| crystal | space group | system | functional | remark | result |
|---|---|---|---|---|---|
| Hf2AgZn2 | P4/mbm, tetragonal | - | r²SCAN+rVV10 | - | formation energy per atom -0.17 eV/atom |
| Na2MnFe2(PO4)3 | C2/c | - | r²SCAN+U | - | d_NN(P–O) 1.53 Å; d_NN(Fe–O) 1.96 Å; d_NN(Mn–O) 2.19 Å; d_NN(Na–O) 2.33 Å |
| FeGaO3 | P1 | - | r²SCAN+U | - | conduction-band effective mass 27.00 m_e |
| Ni3RhB2 | C2/m, monoclinic | - | r²SCAN | - | real permittivity ε′ at 633 nm 0.39; imaginary relative permittivity (2nk) at 633 nm 19 |
| IrAs3(100) [Im-3] on top of ZnGa2O4(100) [Fd-3m] | - | - | r²SCAN+rVV10 with HSE06 band edges | - | hole barrier from the film into the substrate 3.86 eV; electron barrier from the substrate into the film 0.17 eV |
| AlLa2Y | I-4m2 | - | PBEsol | - | average Fermi velocity 2.817 10⁵ m/s; intraband plasma frequency ω_p (isotropic average) 3.626 eV; bare in-plane plasma frequency ω_p,ab 3.735 eV; bare c-axis plasma frequency ω_p,c 3.398 eV; mean ρ_0 × λ over crystal directions 12.08 10⁻¹⁶ Ω m²; product of resistivity and electron mean free path in the ab plane 11.32 10⁻¹⁶ Ω m² |
| NdMnPO | P4/nmm, tetragonal | (102) facet, MnO-terminated, with P beneath, from the bulk band edges | HSE06 | 4f levels left out | conduction band minimum below the vacuum level 2.57 eV |
| URh6Pb | P4/mmm, tetragonal | - | r²SCAN | - | real permittivity ε′ at 633 nm -0.37; imaginary relative permittivity (2nk) at 633 nm 31 |